Task: estimate the PET-MAD-S 1.6 (machine-learned potential) result for ordered HgSe0.8Te0.2 [R-3m, no. 166].
Answer: cell volume V (hexagonal axes, 30 atoms) 743.3 Å³

Q: What does BEEF-vdW give for La3Te2S [C2/m, no. 12]?
A: The cell volume V is 378.1 Å³ and the number of atoms in the cell is 12.

Q: What does PBE+D3(BJ) give for ZnIn2S4 [P63mc]?
A: The cell volume V is 318.0 Å³ and the number of formula units Z is 2.

Q: What does HSE06 give for Pb4Cd2Se3Te3 [Cm, no. 8]?
A: The cell volume V is 712.8 Å³, the number of formula units Z is 2 and the volume per atom is 29.70 Å³.

Task: estimate the r2SCAN+U result for CoNbF6 [P-1, no. 2].
Answer: cell volume V 110.4 Å³, number of atoms in the cell 8 and volume per atom 13.80 Å³

Task: estimate the LDA result for cubic strontium zirconate.
Answer: cell volume V 68.65 Å³ and number of atoms in the cell 5

Q: What does r2SCAN+U give for CuHfF6 [I4/mmm, no. 139]?
A: The cell volume V is 257.3 Å³, the number of atoms in the cell is 16 and the volume per atom is 16.08 Å³.

Q: What does r²SCAN give for TaBeB [P42mc, no. 105]?
A: The cell volume V (12 atoms) is 118.4 Å³.

Q: What does GAM give for AgRh2CoAl4 [R-3m, no. 166]?
A: The cell volume V (hexagonal axes, 24 atoms) is 331.8 Å³ and the volume per atom is 13.83 Å³.

Q: What does r²SCAN give for ScNb3Ru4 [P4/mmm, no. 123]?
A: The cell volume V (Z = 1) is 126.4 Å³.

Q: What does r²SCAN give for Ag4RhCu [I422, no. 97]?
A: The cell volume V is 199.6 Å³, the number of atoms in the cell is 12 and the volume per atom is 16.64 Å³.

Task: estimate the rVV10 result for Hf2TaS5Te [Cm, no. 8].
Answer: cell volume V (18 atoms) 421.9 Å³ and volume per atom 23.44 Å³

Q: What does PBEsol give for SnGeSeS3 [P1, no. 1]?
A: The cell volume V (6 atoms) is 157.6 Å³.

Task: estimate the PBEsol result for CsCoBr3 [P63/mmc].
Answer: cell volume V 292.2 Å³ and number of formula units Z 2

Task: estimate the r²SCAN result for KMg2Cd2As3 [R-3m].
Answer: cell volume V (hexagonal axes) 615.4 Å³ and number of formula units Z 3

Task: estimate the r²SCAN result for CaSrSTe [R3m, no. 160].
Answer: cell volume V (hexagonal axes) 358.6 Å³ and number of atoms in the cell 12

Task: estimate the r²SCAN result for NiAs-type PtSn [P63/mmc].
Answer: cell volume V 81.19 Å³ and number of atoms in the cell 4

Q: What does PBEsol give for RbInTe2 [I4/mcm, no. 140]?
A: The cell volume V is 564.4 Å³ and the number of atoms in the cell is 16.

Task: estimate the PET-MAD-S 1.6 (machine-learned potential) result for ordered Ba0.25Sr0.75Po [Pm-3m, no. 221].
Answer: cell volume V 330.2 Å³ and number of atoms in the cell 8

Task: estimate the r2SCAN+rVV10 result for Tl3S2 [Pm, no. 6].
Answer: cell volume V 291.4 Å³ and number of formula units Z 2

Q: What does r2SCAN+rVV10 give for C13H12CrO5 [P-1, no. 2]?
A: The cell volume V (62 atoms) is 587.8 Å³.

Task: estimate the r²SCAN result for Y3Ir2CuAl3 [P-62m, no. 189].
Answer: cell volume V (9 atoms) 169.7 Å³

Task: estimate the r2SCAN+rVV10 result for SrCrMn2F8 [Cmmm, no. 65] (remark: not the ground state).
Answer: cell volume V (24 atoms) 346.0 Å³

Q: What does SevenNet-l3i5 (machine-learned potential) give for magnesium orthogermanate [I-42d, no. 122]?
A: The cell volume V (28 atoms) is 350.9 Å³.